Simulation summary

MnGe2F6 (space group P21/c) by r2SCAN+U -> largest on-site spin moment (sphere-integrated) 4.28 μB, mean spin splitting ⟨ΔE<sub>s</sub>⟩ of the filled bands (topmost 1 eV) 0.048 eV, average spin splitting within 1 eV above the conduction band minimum 0.032 eV, altermagnetic stabilisation energy, min E<sub>other</sub> − min E<sub>AM</sub> 0.3 meV per magnetic atom
ordered ScIn<sub>0.5</sub>Al<sub>1.5</sub>Sb<sub>3</sub> (space group Pm) by mTASK -> mean density of states in a window of roughly ±0.4 eV centred on E<sub>F</sub> 0.275 states/eV per atom
Rb<sub>2</sub>KTl<sub>3</sub>Cl<sub>6</sub> (space group C2/m) by r2SCAN+rVV10 -> per-axis rms displacement of Rb atoms from equilibrium at 0 K 0.056 Å, per-axis rms displacement of K atoms from equilibrium at 0 K 0.067 Å, per-axis rms displacement of Tl atoms from equilibrium at 0 K 0.048 Å, per-axis rms displacement of Cl atoms from equilibrium at 0 K 0.071 Å
cubic barium tin oxide (space group Pm-3m) by r2SCAN meta-GGA -> fixed-lattice dE_CBM/dT at room temperature 0.12 meV/K, zero-point renormalization of the conduction band minimum at fixed lattice parameters -50 meV, electron–phonon renormalisation of the conduction band minimum at room temperature with fixed lattice parameters -20 meV
Y2PI2 (space group P-3m1) by r2SCAN+rVV10 -> CIELAB lightness L* 54, CIE 1976 a* coordinate -5, CIE 1976 b* coordinate -16, colour coordinate C* (CIELAB) 16
CsPt<sub>2</sub>Te<sub>3</sub> (space group R-3m) by r2SCAN+rVV10 -> E_above_hull 0.0 meV atom⁻¹, atomization energy per atom 4.10 eV/atom, density ρ 7.72 g/cm³, ΔE<sub>f</sub> with SOC -0.646 eV/atom
AlGaSrSe4 (space group P4/nbm) by r2SCAN+rVV10 (remark: without LO-TO splitting) -> top zone-centre optical mode 405 cm⁻¹
Pt<sub>3</sub>Mg on top of a-SiO<sub>2</sub> by r2SCAN with HSE06 band edges (remark: a learned potential made the glass; doubtful) -> hole injection barrier 5.21 eV
Ca2Cu6Ge5 (space group I4/mmm) by r2SCAN meta-GGA -> λ<sub>dip</sub> (reflectance) 510 nm, R<sub>min</sub> at the reflectivity dip 29 %
Ca<sub>4</sub>Au<sub>3</sub>Ga (space group Pmm2) by r2SCAN meta-GGA -> average Bader charge of Ca 1.38 e, average Bader charge of Au -1.49 e, average Bader charge of Ga -1.03 e
AsPO<sub>5</sub> (space group P2<sub>1</sub>2<sub>1</sub>2<sub>1</sub>) by r2SCAN meta-GGA -> hole mass along the a-axis 2.6 m0, hole effective mass along the b axis 21 m0
ordered Sr<sub>0.5</sub>Ca<sub>0.5</sub>In<sub>2</sub>O<sub>4</sub> (space group R3m) by r2SCAN meta-GGA -> Sr-projected mean phonon frequency 164 cm⁻¹, Ca-projected mean phonon frequency 251 cm⁻¹, In-projected mean phonon frequency 162 cm⁻¹, O-projected mean phonon frequency 399 cm⁻¹
A15 niobium-germanium by vdW-DF-cx -> ΔE<sub>f</sub> -0.32 eV/atom
ordered CuGaSe<sub>1.5</sub>S<sub>0.5</sub> (space group C2), n-type conduction by r2SCAN with spin–orbit coupling (remark: The undoped crystal's own electrons and holes change the coefficient by 10 μV/K or more up to 10¹⁸ per cm³ at 900 K, and the second set's often at heavier doping and lower temperature too. Those values hang on the gap, and on giving electrons and holes the same relaxation time. r2SCAN usually makes a gap too narrow. HSE06 gives these bands a gap of 1.51 eV) -> thermoelectric power at 900 K and a carrier density of 1e+18 cm⁻³ -343 μV K⁻¹, thermoelectric power at 900 K and a carrier density of 1e+19 cm⁻³ -186 μV K⁻¹, thermoelectric power at 900 K and a carrier density of 1e+20 cm⁻³ -73 μV K⁻¹
wurtz-stannite Cu<sub>2</sub>MgSiS<sub>4</sub> by r2SCAN meta-GGA -> density ρ 3.44 g/cm³, energy relative to the most stable decomposition products 1 meV atom⁻¹, atomization energy per atom 4.09 eV/atom [lab value: density = 3.392 g/cm³ (orthorhombic, from X-ray cell)]
Sc<sub>4</sub>TaRh<sub>5</sub> (space group P4/mmm) by r2SCAN meta-GGA -> imaginary part of the interband dielectric function at 3 eV 8.3, imaginary part of the interband dielectric function at 5 eV 14